Calculated properties

crystal, symmetry, theory, result
Cu₂GeS₂Se₂Zn, Pmn2₁, r²SCAN, unit cell volume (16 atoms) 321.4 Å³
ordered Mg₀.₅Hg₁.₅IrCu₃, R3m, BEEF-vdW, unit cell volume (hexagonal axes) 575.9 Å³; number of atoms in the cell 36
chalcopyrite CuAlS2, I-42d, HSE06, unit cell volume (Z = 4) 298.9 Å³
MnO₇RbV₂, P2/c, PBE+U, unit cell volume 296.8 Å³; number of atoms in the cell 22; volume per atom 13.49 Å³